Task: estimate the GGA-PBEsol result for Sr2HfMnO6 (P4/mmm) (remark: not the ground state).
Answer: conventional cell volume (10 atoms) 124.0 Å³

Q: What does r²SCAN+rVV10 give for tetragonal Cd5Ag4Cs (P4/nmm)?
A: The conventional cell volume (Z = 2) is 503.8 Å³.

Q: What does GGA-PBEsol give for triclinic Ag16Y15SbSe32 (P1)?
A: The conventional cell volume is 1519 Å³ and the number of formula units Z is 1.

Task: estimate the PET-OMAD-S (machine-learned potential) result for W11Ru (Immm).
Answer: conventional cell volume 373.1 Å³ and number of atoms in the cell 24

Q: What does GGA-PBEsol give for ScGeO (P4/nmm)?
A: The conventional cell volume (Z = 2) is 92.10 Å³.

Task: estimate the GGA-PBEsol result for La2Ga3C (Imm2).
Answer: conventional cell volume (12 atoms) 239.1 Å³

Q: What does r²SCAN give for orthorhombic InCsBr2 (Amm2)?
A: The conventional cell volume is 301.4 Å³, the number of formula units Z is 2 and the volume per atom is 37.68 Å³.

Q: What does r²SCAN give for SrIr2Al2 (I4/mmm)?
A: The conventional cell volume (Z = 2) is 190.4 Å³ and the volume per atom is 19.04 Å³.

Q: What does r²SCAN give for orthorhombic WVKO6 (Pna2_1)?
A: The conventional cell volume (36 atoms) is 541.4 Å³.

Q: What does r²SCAN+rVV10 give for AlB2-type TaB2?
A: The conventional cell volume is 27.24 Å³, the number of formula units Z is 1 and the volume per atom is 9.080 Å³.

Q: What does OFR2 give for cubic SnAu4Mg (F-43m)?
A: The conventional cell volume (24 atoms) is 467.3 Å³ and the volume per atom is 19.47 Å³.

Task: estimate the r²SCAN result for orthorhombic Ag5PtY6 (Cmmm).
Answer: conventional cell volume (Z = 2) 558.7 Å³ and volume per atom 23.28 Å³

Task: estimate the r²SCAN+U result for triclinic AuCuF5 (P-1).
Answer: conventional cell volume (Z = 1) 95.83 Å³ and volume per atom 13.69 Å³

Q: What does SevenNet-0 (machine-learned potential) give for trigonal Al3CuNiCo (P3m1)?
A: The conventional cell volume is 73.32 Å³ and the number of formula units Z is 1.

Q: What does r²SCAN give for rhombohedral Be8CuNi4 (R-3m)?
A: The conventional cell volume (hexagonal axes, Z = 3) is 339.3 Å³.

Q: What does HSE give for tetragonal Ir6Ti4LaCa (I4/mmm)?
A: The conventional cell volume (Z = 2) is 401.5 Å³ and the volume per atom is 16.73 Å³.

Q: What does GGA-PBE give for rhombohedral SiB13N (R3m)?
A: The conventional cell volume (hexagonal axes) is 377.6 Å³, the number of atoms in the cell is 45 and the volume per atom is 8.390 Å³.

Task: estimate the HSE result for monoclinic Zn2Cd2MgO5 (Cc).
Answer: conventional cell volume 542.6 Å³ and number of formula units Z 4

Q: What does r²SCAN give for hexagonal InPt2La (P6_3/mmc)?
A: The conventional cell volume is 176.3 Å³ and the number of formula units Z is 2.

Task: estimate the DFT-LDA result for NbWS4 (Cm).
Answer: conventional cell volume (12 atoms) 208.2 Å³

Q: What does r²SCAN+D3(BJ)-ATM give for hexagonal TaO2 (P6_3/mmc)?
A: The conventional cell volume (6 atoms) is 74.67 Å³.

Q: What does r²SCAN give for orthorhombic V3TaN4 (Cmm2)?
A: The conventional cell volume (16 atoms) is 146.0 Å³.

Q: What does PBEsol+D3(BJ) give for tetragonal AuKC2 (P4/mmm)?
A: The conventional cell volume (Z = 1) is 87.71 Å³.

Q: What does r²SCAN+rVV10 give for orthorhombic HgMg2S3 (Cmc2_1)?
A: The conventional cell volume (24 atoms) is 563.0 Å³.